- barium indium phosphide (BaIn2P2) in P63/mmc, no. 194, T = 300 K: r2SCAN+rVV10 intragranular κ_lat along the a axis (grain size 100 nm) 4.7 W/m·K, κ_L ∥ b (within one 100 nm grain) 4.7 W/m·K, κ_L ∥ c (within one 100 nm grain) 2.6 W/m·K
- nickel cobalt oxide (NiCo3O8) in R-3m, no. 166, T = 300 K: r2SCAN+U+rVV10 intragranular κ_lat along the a axis (grain size 100 nm) 85 W/m·K, κ_L ∥ b (within one 100 nm grain) 85 W/m·K, κ_L ∥ c (within one 100 nm grain) 2.6 W/m·K
- Ag3Ga2AlSe6 in I-4, at 300 K: DFT-r2SCAN intragranular κ_lat along the a axis (grain size 100 nm) 0.62 W/m·K, κ_L ∥ b (within one 100 nm grain) 0.62 W/m·K, κ_L ∥ c (within one 100 nm grain) 0.51 W/m·K
- SrYAgTe2S in Cmcm, at 600 K: r2SCAN+rVV10 intragranular κ_lat along the a axis (grain size 100 nm) 0.95 W/m·K, κ_L ∥ b (within one 100 nm grain) 0.59 W/m·K, κ_L ∥ c (within one 100 nm grain) 0.69 W/m·K
- PdTe2O5 in C2/c, no. 15, T = 300 K: r2SCAN+rVV10 intragranular κ_lat along the a axis (grain size 100 nm) 2.2 W/m·K, κ_L ∥ b (within one 100 nm grain) 2.0 W/m·K, κ_L ∥ c (within one 100 nm grain) 2.6 W/m·K
- 3R-molybdenum sulfide selenide in R3m, no. 160, T = 300 K: r2SCAN+rVV10 intragranular κ_lat along the a axis (grain size 100 nm) 28 W/m·K, κ_L ∥ b (within one 100 nm grain) 28 W/m·K, κ_L ∥ c (within one 100 nm grain) 0.98 W/m·K
- silver chromium tin sulfide (AgCrSnS4) in Imma, no. 74, T = 300 K: DFT-r2SCAN intragranular κ_lat along the a axis (grain size 100 nm) 2.4 W/m·K, κ_L ∥ b (within one 100 nm grain) 2.5 W/m·K, κ_L ∥ c (within one 100 nm grain) 1.8 W/m·K
- 6H-Ba3Cr2MoO9, T = 300 K: r2SCAN+U intragranular κ_lat along the a axis (grain size 100 nm) 3.8 W/m·K, κ_L ∥ b (within one 100 nm grain) 3.8 W/m·K, κ_L ∥ c (within one 100 nm grain) 4.3 W/m·K
- Lu(OH)2Cl in P21/m, no. 11, T = 300 K: r2SCAN+rVV10 intragranular κ_lat along the a axis (grain size 100 nm) 3.6 W/m·K, κ_L ∥ b (within one 100 nm grain) 6.4 W/m·K
- cesium thulium cobalt sulfide (CsTmCoS3) in Cmcm, no. 63, T = 600 K: r2SCAN+rVV10 intragranular κ_lat along the a axis (grain size 100 nm) 1.7 W/m·K, κ_L ∥ b (within one 100 nm grain) 0.38 W/m·K, κ_L ∥ c (within one 100 nm grain) 1.1 W/m·K
- TbNbO4 in C2/c, at 300 K: DFT-r2SCAN intragranular κ_lat along the a axis (grain size 100 nm) 3.8 W/m·K, κ_L ∥ b (within one 100 nm grain) 3.0 W/m·K, κ_L ∥ c (within one 100 nm grain) 4.1 W/m·K
- ordered Sr0.5Ca0.5F2 in P4/mmm, no. 123, T = 600 K: DFT-r2SCAN intragranular κ_lat along the a axis (grain size 100 nm) 2.6 W/m·K, κ_L ∥ b (within one 100 nm grain) 2.6 W/m·K, κ_L ∥ c (within one 100 nm grain) 2.1 W/m·K
- Ca2La3Sb3O14 in R-3m, no. 166, T = 300 K: DFT-r2SCAN intragranular κ_lat along the a axis (grain size 100 nm) 2.5 W/m·K, κ_L ∥ b (within one 100 nm grain) 2.5 W/m·K, κ_L ∥ c (within one 100 nm grain) 2.2 W/m·K
- barium manganese arsenide in I4/mmm, no. 139, T = 600 K: DFT-r2SCAN intragranular κ_lat along the a axis (grain size 100 nm) 1.8 W/m·K, κ_L ∥ b (within one 100 nm grain) 1.8 W/m·K, κ_L ∥ c (within one 100 nm grain) 0.90 W/m·K
- Mg6ZnVO8 in P4/mmm, at 600 K: r2SCAN+U intragranular κ_lat along the a axis (grain size 100 nm) 7.0 W/m·K, κ_L ∥ b (within one 100 nm grain) 7.0 W/m·K, κ_L ∥ c (within one 100 nm grain) 4.8 W/m·K
- La7Mo7O30 in R-3, at 300 K: r2SCAN+U intragranular κ_lat along the a axis (grain size 100 nm) 1.4 W/m·K, κ_L ∥ b (within one 100 nm grain) 1.4 W/m·K, κ_L ∥ c (within one 100 nm grain) 2.0 W/m·K